DFT results

When AuNbO8P2 (space group C2/m) is calculated with r²SCAN + SOC (remark: The undoped crystal's own electrons and holes change the coefficient by 10 μV/K or more up to 10¹⁹ per cm³ at 900 K, and the second set's often at heavier doping and lower temperature too. Those values hang on the gap, and on giving electrons and holes the same relaxation time. r2SCAN usually makes a gap too narrow. HSE06 gives these bands a gap of 2.25 eV; The holes are so heavy that they may hop rather than move in bands, which the calculation assumes), the intrinsic carrier concentration ni at T = 900 K is 2.1e+17 cm^-3.
When ErH3 (space group P-3c1) is calculated with HSE06 hybrid DFT, the intrinsic carrier concentration ni at room temperature is 3.1e+17 cm^-3, the intrinsic carrier concentration ni at T = 600 K is 3.5e+18 cm^-3 and the intrinsic carrier concentration ni at T = 900 K is 1e+19 cm^-3.
We ran r²SCAN + SOC on ThRh2 (space group P63/mmc) (remark: The undoped crystal's own electrons and holes change the coefficient by 10 μV/K or more up to 10²¹ per cm³ at 300 K, up to 10²¹ at 600 K and up to 10²¹ at 900 K, and the second set's often at heavier doping and lower temperature too. Those values, of which some even have their sign reversed, hang on the overlap, and on giving electrons and holes the same relaxation time. HSE06 gives these bands no gap) and found that its intrinsic carrier concentration ni at room temperature is 5.7e+20 cm^-3, its intrinsic carrier concentration ni at T = 600 K is 6.5e+20 cm^-3 and its intrinsic carrier concentration ni at T = 900 K is 8.3e+20 cm^-3.
We ran r²SCAN + SOC on copper indium sulfide (space group R3m) (remark: The undoped crystal's own electrons and holes change the coefficient by 10 μV/K or more up to 10²⁰ per cm³ at 300 K, up to 10²⁰ at 600 K and up to 10²¹ at 900 K, and the second set's often at heavier doping and lower temperature too. Those values, of which some even have their sign reversed, hang on the overlap, and on giving electrons and holes the same relaxation time. r2SCAN can close a real gap. HSE06 gives these bands a gap of 0.02 eV) and found that its intrinsic carrier concentration ni at room temperature is 7.4e+19 cm^-3, its intrinsic carrier concentration ni at T = 600 K is 1.4e+20 cm^-3 and its intrinsic carrier concentration ni at T = 900 K is 2.1e+20 cm^-3.
We ran r²SCAN + SOC on ScInS2 (space group R-3m) (remark: The undoped crystal's own electrons and holes change the coefficient by 10 μV/K or more up to 10¹⁸ per cm³ at 600 K and up to 10¹⁹ at 900 K, and the second set's often at heavier doping and lower temperature too. Those values hang on the gap, and on giving electrons and holes the same relaxation time. r2SCAN usually makes a gap too narrow. HSE06 gives these bands a gap of 0.82 eV) and found that its intrinsic carrier concentration ni at room temperature is 1.6e+14 cm^-3, its intrinsic carrier concentration ni at T = 600 K is 1.7e+17 cm^-3 and its intrinsic carrier concentration ni at T = 900 K is 2.3e+18 cm^-3.
When GeNiPt2 (space group Fmmm) is calculated with r²SCAN + SOC (remark: The undoped crystal's own electrons and holes change the coefficient by 10 μV/K or more up to 10²¹ per cm³ at 300 K, up to 10²¹ at 600 K and up to 10²¹ at 900 K, and the second set's often at heavier doping and lower temperature too. Those values, of which some even have their sign reversed, hang on the overlap, and on giving electrons and holes the same relaxation time. HSE06 gives these bands no gap), the intrinsic carrier concentration ni at room temperature is 5.3e+20 cm^-3, the intrinsic carrier concentration ni at T = 600 K is 8.1e+20 cm^-3 and the intrinsic carrier concentration ni at T = 900 K is 1.2e+21 cm^-3.
When GeHgS (space group Pmmn) is calculated with r²SCAN + SOC (remark: The undoped crystal's own electrons and holes change the coefficient by 10 μV/K or more up to 10²⁰ per cm³ at 300 K, up to 10²⁰ at 600 K and up to 10²⁰ at 900 K, and the second set's often at heavier doping and lower temperature too. Those values, of which some even have their sign reversed, hang on the overlap, and on giving electrons and holes the same relaxation time. r2SCAN can close a real gap. HSE06 gives these bands no gap), the intrinsic carrier concentration ni at room temperature is 1.4e+20 cm^-3, the intrinsic carrier concentration ni at T = 600 K is 1.6e+20 cm^-3 and the intrinsic carrier concentration ni at T = 900 K is 1.9e+20 cm^-3.
When B2 iron monosilicide is calculated with r²SCAN + SOC (remark: The undoped crystal's own electrons and holes change the coefficient by 10 μV/K or more up to 10²¹ per cm³ at 300 K, up to 10²¹ at 600 K and up to 10²¹ at 900 K, and the second set's often at heavier doping and lower temperature too. Those values hang on the overlap, and on giving electrons and holes the same relaxation time), the intrinsic carrier concentration ni at room temperature is 3.1e+20 cm^-3, the intrinsic carrier concentration ni at T = 600 K is 5.5e+20 cm^-3 and the intrinsic carrier concentration ni at T = 900 K is 8.7e+20 cm^-3.
When Ge4S3Se (space group Pm) is calculated with HSE06 + SOC, the intrinsic carrier concentration ni at T = 600 K is 2.6e+15 cm^-3 and the intrinsic carrier concentration ni at T = 900 K is 1.6e+17 cm^-3.
We ran HSE06 + SOC on TlI-type tin(II) sulfide and found that its intrinsic carrier concentration ni at room temperature is 1.1e+14 cm^-3, its intrinsic carrier concentration ni at T = 600 K is 7e+16 cm^-3 and its intrinsic carrier concentration ni at T = 900 K is 8.5e+17 cm^-3.
We ran r²SCAN + SOC on B2C2La (space group P4/mbm) (remark: The undoped crystal's own electrons and holes change the coefficient by 10 μV/K or more up to 10²¹ per cm³ at 300 K, up to 10²¹ at 600 K and up to 10²¹ at 900 K, and the second set's often at heavier doping and lower temperature too. Those values, of which some even have their sign reversed, hang on the overlap, and on giving electrons and holes the same relaxation time. r2SCAN can close a real gap) and found that its intrinsic carrier concentration ni at room temperature is 3.4e+21 cm^-3, its intrinsic carrier concentration ni at T = 600 K is 3.4e+21 cm^-3 and its intrinsic carrier concentration ni at T = 900 K is 3.5e+21 cm^-3.
When PbSn3Te4 (space group Pm-3m) is calculated with HSE06 + SOC, the intrinsic carrier concentration ni at room temperature is 5.7e+18 cm^-3, the intrinsic carrier concentration ni at T = 600 K is 1.1e+19 cm^-3 and the intrinsic carrier concentration ni at T = 900 K is 2.2e+19 cm^-3.
We ran r²SCAN + SOC on B2Rh5Sc2Ti (space group P4/mbm) (remark: The undoped crystal's own electrons and holes change the coefficient by 10 μV/K or more up to 10²¹ per cm³ at 300 K, up to 10²¹ at 600 K and up to 10²¹ at 900 K, and the second set's often at heavier doping and lower temperature too. Those values, of which some even have their sign reversed, hang on the overlap, and on giving electrons and holes the same relaxation time. r2SCAN can close a real gap) and found that its intrinsic carrier concentration ni at room temperature is 5.5e+21 cm^-3, its intrinsic carrier concentration ni at T = 600 K is 5.5e+21 cm^-3 and its intrinsic carrier concentration ni at T = 900 K is 5.6e+21 cm^-3.
We ran r²SCAN + SOC on Sr5Mo2N7 (space group P-1) (remark: The undoped crystal's own electrons and holes change the coefficient by 10 μV/K or more up to 10¹⁸ per cm³ at 900 K, and the second set's often at heavier doping and lower temperature too. Those values hang on the gap, and on giving electrons and holes the same relaxation time. r2SCAN usually makes a gap too narrow. HSE06 gives these bands a gap of 2.09 eV; The holes are so heavy that they may hop rather than move in bands, which the calculation assumes) and found that its intrinsic carrier concentration ni at T = 900 K is 1e+17 cm^-3.
We ran HSE06 + SOC on Ca2ZnPN (space group P21/m) and found that its intrinsic carrier concentration ni at T = 900 K is 4e+15 cm^-3.
We ran r²SCAN + SOC on Ag2AlGaTe4 (space group I-4) and found that its intrinsic carrier concentration ni at T = 600 K is 4.5e+14 cm^-3 and its intrinsic carrier concentration ni at T = 900 K is 4e+16 cm^-3.
When NaMgAs (space group P4/nmm) is calculated with r²SCAN + SOC, the intrinsic carrier concentration ni at T = 900 K is 1.9e+15 cm^-3.
When Al2BiSe4 (space group P4/nnc) is calculated with r²SCAN + SOC, the intrinsic carrier concentration ni at T = 900 K is 1.3e+16 cm^-3.
When antimony sulfide (space group C2/m) is calculated with r²SCAN + SOC (remark: The undoped crystal's own electrons and holes change the coefficient by 10 μV/K or more up to 10¹⁸ per cm³ at 900 K, and the second set's often at heavier doping and lower temperature too. Those values hang on the gap, and on giving electrons and holes the same relaxation time. r2SCAN usually makes a gap too narrow. HSE06 gives these bands a gap of 1.55 eV), the intrinsic carrier concentration ni at T = 600 K is 5.1e+14 cm^-3 and the intrinsic carrier concentration ni at T = 900 K is 5.8e+16 cm^-3.
We ran HSE06 + SOC on Cu2Se2SiTe2Zn (space group C2) and found that its intrinsic carrier concentration ni at T = 600 K is 1.2e+14 cm^-3 and its intrinsic carrier concentration ni at T = 900 K is 1.7e+16 cm^-3.
We ran r²SCAN + SOC on InKTe2 (space group I4/mcm) (remark: The undoped crystal's own electrons and holes change the coefficient by 10 μV/K or more up to 10¹⁸ per cm³ at 900 K, and the second set's often at heavier doping and lower temperature too. Those values hang on the gap, and on giving electrons and holes the same relaxation time. r2SCAN usually makes a gap too narrow. HSE06 gives these bands a gap of 1.58 eV) and found that its intrinsic carrier concentration ni at T = 900 K is 5e+16 cm^-3.
When HfPt4Sb4Zr2 (space group I-42m) is calculated with HSE06 + SOC, the intrinsic carrier concentration ni at T = 600 K is 6.2e+14 cm^-3 and the intrinsic carrier concentration ni at T = 900 K is 6.3e+16 cm^-3.
When HgTe2Zn (space group Pmn21) is calculated with r²SCAN + SOC (remark: The undoped crystal's own electrons and holes change the coefficient by 10 μV/K or more up to 10¹⁸ per cm³ at 600 K and up to 10¹⁹ at 900 K, and the second set's often at heavier doping and lower temperature too. Those values, of which some even have their sign reversed, hang on the gap, and on giving electrons and holes the same relaxation time. r2SCAN usually makes a gap too narrow. HSE06 gives these bands a gap of 0.72 eV), the intrinsic carrier concentration ni at room temperature is 2e+15 cm^-3, the intrinsic carrier concentration ni at T = 600 K is 1.8e+17 cm^-3 and the intrinsic carrier concentration ni at T = 900 K is 1.2e+18 cm^-3.
We ran HSE06 + SOC on CuS2SrTeY (space group Cmcm) and found that its intrinsic carrier concentration ni at T = 900 K is 1.4e+16 cm^-3.